DFT results

We ran DFT-r2SCAN on tetragonal Tb2Ge2O7 and found that its terbium 5d occupation number per atom is 1.2, its VBM-referenced center of mass of the occupied Tb 5d partial DOS is -2.30 eV, its germanium 4s occupation number per atom is 0.5, its VBM-referenced center of mass of the occupied Ge 4s partial DOS is -6.53 eV, its germanium 4p occupation number per atom is 1.0 and its VBM-referenced center of mass of the occupied Ge 4p partial DOS is -3.45 eV.
When a Te vacancy in rhombohedral CdMgTe2 in R3m, no. 160 (Wyckoff site 3a, x = 0, y = 0, z = 0.88) is calculated with r2SCAN+rVV10 with HSE06 band edges, the unpaired electron count at charge +2 is 0.00, the unpaired electron count at charge 0 is 0.00, the unpaired electron count at charge -1 is 1 and the unpaired electron count at charge -2 is 0.00.
We ran DFT-r2SCAN on orthorhombic SnCaBa in Pnma, no. 62 (600 K) and found that its frequency below which phonons contribute 50% of κL in 100 nm grains is 39 cm⁻¹ and its frequency below which phonons contribute 90% of κL in 100 nm grains is 75 cm⁻¹.
We ran DFT-r2SCAN on monoclinic Ca4Ga4Al2O14 in Cm, no. 8 and found that its hole polaron level above the VBM is 3.01 eV and its EST (hole) is 1.49 eV.
We ran r2SCAN+rVV10 on orthorhombic MgCaP8 in C222_1, no. 20 and found that its enthalpy of formation is -0.47 eV atom⁻¹.
We ran DFT-r2SCAN on spinel MgGa2O4 in Fd-3m and found that its ω_max is 723 cm⁻¹, its highest LO phonon frequency at Γ is 709 cm⁻¹, its mean phonon frequency is 392 cm⁻¹, its ΘD from the first moment of the phonon DOS is 752 K, its largest phonon band gap is 11 cm⁻¹ and its vibrational zero-point energy is 72.9 meV atom⁻¹.
When tetragonal ZnSr2Na2 in I4/mmm, no. 139 is calculated with DFT-r2SCAN, the Na-site Vzz is -0.17 ×10²¹ V/m², the asymmetry parameter of the electric field gradient at Na is 0.00, the unsigned quadrupole coupling constant (QCC) of Na is 0.420 MHz, the max. NQR freq. (Na) is 0.210 MHz, the Sr-site Vzz is 1.71 ×10²¹ V/m² and the asymmetry parameter of the electric field gradient at Sr is 0.00.
When glassy Hf-Si-O-N (cation ratio Hf:Si = 51:49, N/(N+O) = 0.2) is calculated with r2SCAN+rVV10 (remark: a learned potential made the glass), the dens. is 6.136 g cm⁻³, the tensile modulus is 123.854 GPa, the average cation coordination number is 5.047, the average distance between bonded atoms is 1.940 Å and the E_form is -2.894 eV atom⁻¹.
When tetragonal PtMoZr2 in P4/mmm, no. 123 is calculated with DFT-r2SCAN, the reflectance dip wavelength is 630 nm and the reflectivity at the dip is 56 %.
We ran r2SCAN+rVV10 on monoclinic FeRb3S3 in P2_1/c, no. 14 and found that its isochoric specific heat capacity (298 K) is 0.404 J g⁻¹ K⁻¹.
We ran DFT-r2SCAN on orthorhombic TlNa3O2 in Pnma, no. 62 and found that its strongest infrared line wavenumber is 284 cm⁻¹, its intensity of the strongest IR band is 688 km/mol, its summed IR intensity ΣI_IR is 2865 km/mol and its maximum polar-mode LO frequency ωLO is 482 cm⁻¹.
When CdI2-type VI2 in P-3m1 (+1.5% uniaxial strain along [1-100]) is calculated with HSE06+D3 (remark: without LO-TO splitting), the highest-frequency Γ mode without LO–TO splitting is 210 cm⁻¹.